Calculated properties

Ba16LaCu7TaTe7O48 (P2/m) was studied in r²SCAN+U, where its shear modulus μ equals 57 GPa and its E equals 149 GPa.
Within r²SCAN, triclinic CsPd14AgBS2 (P1, triclinic) is found to have a shear modulus μ of 26 GPa and an E of 69 GPa.
Within r²SCAN+rVV10, orthorhombic CaGeSe2 (Pmn21, orthorhombic) is found to have a shear modulus μ of 31.2 GPa, an E of 77.3 GPa, a ν of 0.24, a ρ of 4.58 g/cm3, a bulk modulus −V(∂P/∂V) of 49.0 GPa and an A^U of 1.0.
monoclinic Sc3Pt7Si4 (C2/m, monoclinic) was studied in r²SCAN, where its shear modulus μ equals 71.7 GPa, its E equals 190 GPa, its ν equals 0.33, its ρ equals 12 g/cm3, its bulk modulus −V(∂P/∂V) equals 183 GPa and its A^U equals 0.16.
Within r²SCAN+rVV10, monoclinic La6Ir2Te3Se (C2/m, monoclinic) is found to have a shear modulus μ of 28.4 GPa, an E of 74.2 GPa, a ν of 0.31, a ρ of 7.57 g/cm3, a bulk modulus −V(∂P/∂V) of 63.5 GPa and an A^U of 0.30.
cubic Y3Ni6Si2 (Im-3m, cubic) was studied in r²SCAN, where its shear modulus μ equals 73.2 GPa, its E equals 185 GPa, its ν equals 0.26, its ρ equals 6.74 g/cm3, its bulk modulus −V(∂P/∂V) equals 129 GPa and its A^U equals 0.21.
Y8RhPd2 (C2/m) was studied in r²SCAN, where its shear modulus μ equals 21.0 GPa, its E equals 56.3 GPa, its ν equals 0.34, its ρ equals 5.91 g/cm3, its bulk modulus −V(∂P/∂V) equals 58.5 GPa and its A^U equals 0.98.
tetragonal BaPd2GeSe4 (I-42m, tetragonal) was studied in r²SCAN+rVV10, where its shear modulus μ equals 21.2 GPa, its E equals 57.0 GPa, its ν equals 0.35, its ρ equals 6.34 g/cm3, its bulk modulus −V(∂P/∂V) equals 55.8 GPa and its A^U equals 1.4.
Within r²SCAN, orthorhombic Fe2Ni (Cmcm, orthorhombic) is found to have a shear modulus μ of 66 GPa and an E of 177 GPa.
hexagonal CaPdPt3B (P6/mmm, hexagonal) was studied in r²SCAN, where its shear modulus μ equals 61.5 GPa, its E equals 164 GPa, its ν equals 0.34, its ρ equals 12.7 g/cm3, its bulk modulus −V(∂P/∂V) equals 167 GPa and its A^U equals 0.40.
orthorhombic RaGe6N8 (Imm2, orthorhombic) was studied in r²SCAN, where its shear modulus μ equals 80.7 GPa, its E equals 201 GPa, its ν equals 0.25, its ρ equals 6.11 g/cm3, its bulk modulus −V(∂P/∂V) equals 133 GPa and its A^U equals 0.36.
Within r²SCAN, monoclinic La3RuSi3 (C2/m, monoclinic) is found to have a shear modulus μ of 41 GPa and an E of 102 GPa.